DFT results

Calculations on CsNaSe (P4/nmm) with DFT-PBE yield a unit cell volume of 208.1 Å³ and a number of formula units Z of 2.
Calculations on YB₂C₂ (#55) with DFT-r2SCAN yield a cell volume (20 atoms) of 210.4 Å³.